Within DFT (r2SCAN), PtAu<sub>7</sub> in Fm-3m, No. 225 is found to have a bulk modulus B of 168 GPa.
Within r²SCAN+rVV10, PdPtBi<sub>6</sub> in C2/m, No. 12 is found to have a minimum Pd–Bi interatomic distance of 2.76 angstrom and a minimum Pt–Bi interatomic distance of 2.77 angstrom.
MnAlF<sub>5</sub> in C2/c, No. 15 was studied in r²SCAN+U, where its d ln M/d ln V equals 0.01 and its B equals 74.5 GPa.
Within TASK, CdHgZn<sub>2</sub>Te<sub>4</sub> in Pm, No. 6 is found to have a CBM effective mass of 0.11 m₀.